At the PBEsol+DMFT level, Y3Rh2Au3(10-10) surface (#189) (slab thickness = 6.2 Å) shows an electronic specific heat coefficient of 10.528 mJ/(mol K²). At the r²SCAN level, V8Ga3 (#12) shows an E_hull of 65 meV/atom, an atomisation energy per atom of 4.39 eV per atom, an electronic density of states at the Fermi level N(E_F) of 0.70 per eV per atom, a band-structure Sommerfeld coefficient γ_band of 18.1 mJ/(mol K²) and a density of 6.78 g/cm^3. According to r2SCAN, quasi-harmonic to first order, at constant pressure, with the electrons' part, if any, Hf4BN3 (#221) has a r2SCAN-calculated heat capacity Cp at 300 K of 160.0 J/(mol K). At the r²SCAN level, Mg3SeS2 (Immm) shows a C_V at 50 K of 24.6 J/(mol K), a C_V at 100 K of 78.0 J/(mol K), a C_V at 200 K of 124.2 J/(mol K), a C_V at 298 K of 136.8 J/(mol K), a C_V at 600 K of 146.4 J/(mol K) and a C_V at 1000 K of 148.2 J/(mol K). According to r2SCAN+rVV10, Ag2MnInSe4 (#82) has an E_hull of 57 meV/atom, an atomisation energy per atom of 3.37 eV per atom, an electronic density of states at the Fermi level N(E_F) of 0.40 per eV per atom, a band-structure Sommerfeld coefficient γ_band of 7.52 mJ/(mol K²) and a density of 5.59 g/cm^3. At the r²SCAN level, Sc4Co3Au (P4/mmm) shows an E_hull of 2 meV/atom, an atomisation energy per atom of 4.66 eV per atom, an electronic density of states at the Fermi level N(E_F) of 0.38 per eV per atom, a band-structure Sommerfeld coefficient γ_band of 7.12 mJ/(mol K²), a density of 6.95 g/cm^3 and an E_form (SOC) of -0.458 eV per atom. At the r²SCAN level, AgIn2Ga (#123) shows an E_hull of 105 meV/atom, an atomisation energy per atom of 2.57 eV per atom, an electronic density of states at the Fermi level N(E_F) of 0.34 per eV per atom, a band-structure Sommerfeld coefficient γ_band of 3.24 mJ/(mol K²) and a density of 7.98 g/cm^3. According to PBEsol+DMFT at 600 K with a fixed double counting, KNiCoTe2 (#119) (double counting: fixed, bands: pbesol, kelvin: 600) has a DMFT magnetic-ion character of the band-edge states (lesser of the two edge values, 0 if there is no gap or a broad band defines it) of 0.00 % and an electronic heat capacity coefficient by DMFT of 29.5 mJ/(mol K²). According to r²SCAN, Y3Au2Al9 (#71) has an E_hull of 36 meV/atom, an atomisation energy per atom of 4.24 eV per atom, an electronic density of states at the Fermi level N(E_F) of 0.24 per eV per atom, a band-structure Sommerfeld coefficient γ_band of 8.0 mJ/(mol K²), a density of 5.61 g/cm^3 and an E_form (SOC) of -0.575 eV per atom. According to r²SCAN, K2BaYF8 (#119) has an E_hull of 76 meV/atom, an atomisation energy per atom of 4.74 eV per atom, an electronic density of states at the Fermi level N(E_F) of 0.67 per eV per atom, a band-structure Sommerfeld coefficient γ_band of 18.8 mJ/(mol K²) and a density of 3.61 g/cm^3. According to r²SCAN, Mg2Rh4AlSn (P4/mmm) has an E_hull of 4 meV/atom, an atomisation energy per atom of 4.80 eV per atom, an electronic density of states at the Fermi level N(E_F) of 0.19 per eV per atom, a band-structure Sommerfeld coefficient γ_band of 3.60 mJ/(mol K²), a density of 8.59 g/cm^3 and an E_form (SOC) of -0.789 eV per atom. At the r2SCAN+rVV10 level, ordered Cs0.5K0.5YbP (#99) shows a S_vib at 50 K of 27.9 J/(mol K), a S_vib at 100 K of 61.2 J/(mol K), a S_vib at 200 K of 105.9 J/(mol K), a S_vib at 298 K of 134.1 J/(mol K), a S_vib at 600 K of 185.4 J/(mol K) and a S_vib at 1000 K of 223.5 J/(mol K). At the PBEsol+DMFT level, TaNiGa (#63) shows an electronic specific heat coefficient of 3.174 mJ/(mol K²). According to r²SCAN, Ca2MgRh4As3 (P-4m2) has an E_hull of 39 meV/atom, an atomisation energy per atom of 4.47 eV per atom, an electronic density of states at the Fermi level N(E_F) of 0.59 per eV per atom, a band-structure Sommerfeld coefficient γ_band of 14.0 mJ/(mol K²) and a density of 6.90 g/cm^3. According to r²SCAN, CaPtGa3 (#107) has an E_hull of 27 meV/atom, an atomisation energy per atom of 3.98 eV per atom, an electronic density of states at the Fermi level N(E_F) of 0.37 per eV per atom, a band-structure Sommerfeld coefficient γ_band of 4.30 mJ/(mol K²), a density of 7.64 g/cm^3 and an E_form (SOC) of -0.713 eV per atom. At the PET-OMat, harmonic, at constant volume, on a structure that the potential relaxed and DFT didn't level, LaNiInRuO6 (#2) shows a lattice specific heat C_v at 298 K (harmonic phonons, ML potential) of 204 J/(mol K).